Computed values

1. ZnMoF6 (C2/m): r²SCAN+U+rVV10 computed layer band gap 1.87 eV
2. Bi2 Sr1 Te4 (R-3m): hybrid DFT (HSE06) computed layer band gap 1.71 eV
3. Cl8 Ge2 Mg1 Sn1 (P-1): r²SCAN+rVV10 computed layer band gap 3.28 eV, computed layer least direct gap 3.32 eV, computed layer band gap with spin-orbit coupling 3.23 eV
4. bismuth(III) telluride (Bi₂Te₃) (P-3m1): hybrid DFT (HSE06) computed layer band gap 1.46 eV
5. Ba1 I4 Pb1 (C2/m): hybrid DFT (HSE06) computed layer band gap 3.65 eV
6. C8H5CoKO5 (C2/c): r²SCAN+rVV10 computed layer band gap 1.47 eV, computed layer least direct gap within one spin 1.49 eV
7. Tl2O (R-3m): hybrid DFT (HSE06) computed layer band gap 1.37 eV
8. F7 Ge1 Ta1 (P2₁/m): r²SCAN+rVV10 computed layer band gap 5.06 eV, computed layer least direct gap 5.15 eV, computed layer band gap with spin-orbit coupling 4.97 eV
9. ordered InBr₀.₂₅Cl₀.₇₅ (Pmn2₁): r²SCAN+rVV10 computed layer band gap 3.15 eV
10. Ge2 O3 (R-3): hybrid DFT (HSE06) computed layer band gap 5.03 eV
11. C24H20N2O10Pb2 (P-1): hybrid DFT (HSE06) computed layer band gap 4.74 eV
12. praseodymium oxyiodide (PrOI) (P4/nmm): hybrid DFT (HSE06) (remark: 4f levels left out) computed layer band gap 4.86 eV